Simulation summary

DFT (r2SCAN) predicts that Mn3CAs [P-4m2] has a cell volume (Z = 1) of 67.50 Å³.

PBE+D3(BJ) gives 1T-PtTe2 a cell volume V of 71.96 Å³, a number of formula units Z of 1 and a volume per atom of 23.99 Å³.